r²SCAN predicts that AuNi₄Zr [F-43m, no. 216] has a plasma frequency of 3.32 eV, a root-mean-square Fermi velocity of 3.52 ×10⁵ m/s, a ρ0 × λ of 16.6 ×10⁻¹⁶ Ω m² and a current spin polarisation P of -37 %.

r²SCAN predicts that In₂Pd₂Sr [P4/nmm, no. 129] has a 4d orbital population per Pd atom (occupied states) of 9.4, a centroid of the occupied Pd 4d PDOS (EF = 0) of -3.02 eV, a 5s orbital population per In atom (occupied states) of 1.3, a centroid of the occupied In 5s PDOS (EF = 0) of -5.64 eV, a 5p orbital population per In atom (occupied states) of 2.2 and a centroid of the occupied In 5p PDOS (EF = 0) of -2.42 eV.

MS2 gives alpha-cesium chloride [Pm-3m, no. 221] a formation energy of -2.10 eV/atom. In experiments on CsCl (Pm-3m), the formation enthalpy is -443 kJ/mol (298 K).

r²SCAN+U predicts that (VO)₃(AsO₄)₂·2H₂O [P-1, no. 2] has a magnetic moment of 0.14 μ_B/atom.

HSE06 predicts that a H interstitial defect (Hᵢ) in HfNa₂Si₂O₇ [P-1, no. 2] has a (+/-) CTL above the VBM of 4.45 eV and a (+/-) CTL below the CBM of 2.03 eV.

r²SCAN gives Rb₂PoCl₆ [I4/m, no. 87] a formation energy of -1.58 eV/atom.

PBEsol gives AuBiOTe [Cmme] (at 4.5 GPa) a mean atomic volume of 20.2 Å^3/atom.

r²SCAN predicts that the (101) surface of ytterbium nickel borocarbide [I4/mmm, no. 139] (Ni termination above B and, on the other side, Yb termination above Ni) has an average surface energy of 2.33 J/m^2 and an azimuthally averaged mean surface stress (tensile > 0) of 0.6 N/m.

PET-OMat-S (machine-learned potential) gives GaNi₈Gd₂Ge [Immm, no. 71] a Voigt–Reuss–Hill shear modulus of 60.50 GPa, a Young's modulus (Voigt–Reuss–Hill average) of 157.8 GPa, a Poisson's ratio (Hill) of 0.304, a longitudinal acoustic velocity (polycrystalline average) of 4.885 km s⁻¹, a transverse acoustic velocity vT in polycrystalline form of 2.591 km s⁻¹ and a Debye temperature derived from elastic moduli of 355.8 K.

r²SCAN+rVV10 predicts that Cmcm Ta3N5(001) on R-3m MgAl2Se4(0001) has a work of separation per unit area of 0.39 J/m^2, a smallest cross-interface atomic separation of 3.01 Å and an interfacial dipole of 0.72 eV.

r²SCAN gives chalcopyrite BeSiAs₂ [I-42d, no. 122] (remark: without LO-TO splitting) a highest phonon wavenumber at q = 0 (without LO–TO splitting) of 555 cm^-1.

MACE-MPA-0 (machine-learned potential) predicts that LaInS2 [P63/mmc] has a mean atomic volume of 29.7 Å^3/atom.

PET-OMat-S (machine-learned potential) predicts that ZnMoB₄ [Immm, no. 71] has a lowest optical phonon frequency at Γ (imaginary shown as negative) of 61.97 cm^-1.

LDA predicts that Zn₂Au₃Mo [P4/mmm, no. 123] (remark: doubtful: it includes the strain energy of another functional's geometry) has a formation energy of -0.05 eV/atom.

r²SCAN+U predicts that PdNi₂O₄ [Cmmm, no. 65] has a magnetic moment of 0.00 μ_B/atom.

r²SCAN predicts that SnPd₆La [P4/mmm, no. 123] has a formation energy of -0.64 eV/atom.

r²SCAN predicts that AlPt₄Pd₄ [I4/mmm, no. 139] (remark: metallic, and in good metals electrons carry most of the heat) has a bulk modulus divided by modulus of rigidity of 3.46, a longitudinal acoustic velocity of 4.50 km s⁻¹, a transverse wave speed cT of 2.06 km s⁻¹, an average acoustic velocity of 2.32 km s⁻¹, a Debye temperature of 281 K and a minimum lattice thermal conductivity of 0.79 W m⁻¹ K⁻¹.

r²SCAN+U shifted to the HSE06 gap predicts that Fe₂LiKCs₄F₁₂ [R-3m, no. 166] has a direct-transition absorption onset at α = 1 × 10⁴ cm⁻¹ of 6.22 eV, a theoretical energy difference ΔE (absorption onset minus band gap) of 0.85 eV, a direct-transition absorption onset at α = 10 × 10⁴ cm⁻¹ of 6.49 eV, an optical absorption coefficient for vertical transitions at a wavelength of 589 nm of 0.00 per μm and a η_max of an ideal 0.5 μm thick solar cell (direct transitions only) of 0.0 %.

r²SCAN predicts that LaOBr [P4/nmm] has a 5d orbital population per La atom (occupied states) of 1.2, a normalized first moment of the occupied La 5d projected density of states about the VBM of -2.00 eV, a 4f orbital population per La atom (occupied states) of 0.2, a normalized first moment of the occupied La 4f projected density of states about the VBM of -1.12 eV, a 2p orbital population per O atom (occupied states) of 4.7 and a normalized first moment of the occupied O 2p projected density of states about the VBM of -1.46 eV.

r²SCAN predicts that AuPdMg [Cmcm, no. 63] has a DOS at the Fermi level (SOC included) of 0.27 per eV per atom.

r²SCAN with HSE06 band edges gives a Se dopant on a Sb site (Se_Sb) in half-Heusler NiYSb (in the growth that favours it most) a formation energy (EF = Eg/2) of 1.36 eV.

r²SCAN+rVV10 gives RhLiK₂Br₆ [P-3m1, no. 164] a K-site Vzz of 0.63 ×10²¹ V/m², an asymmetry parameter of the electric field gradient at K of 0.00, a magnitude of e²qQ/h at the K site of 0.920 MHz, a highest pure quadrupole resonance frequency of potassium of 0.460 MHz, a Li-site Vzz of 0.021 ×10²¹ V/m² and an asymmetry parameter of the electric field gradient at Li of 0.00.

r²SCAN + spin-orbit coupling predicts that NbSe₂Br₂ [P-1, no. 2] (remark: The undoped crystal's own electrons and holes change the coefficient by 10 μV/K or more up to 10¹⁸ per cm³ at 900 K, and the second set's often at heavier doping and lower temperature too. Those values hang on the gap, and on giving electrons and holes the same relaxation time. r2SCAN usually makes a gap too narrow. HSE06 gives these bands a gap of 1.84 eV) has a 600 K intrinsic carrier concentration of 4.6e+15 cm⁻³ and a 900 K intrinsic carrier concentration of 3.9e+17 cm⁻³.

r²SCAN gives GaAgSeS [Cc, no. 9] (remark: signs depend on the cell's orientation) a r51^ion of 1.25 pm/V, a r42^ion of -1.29 pm/V, a r13^ion of 1.12 pm/V, a r23^ion of -1.21 pm/V, a r53^ion of 0.05 pm/V and a r31^ion of -0.10 pm/V.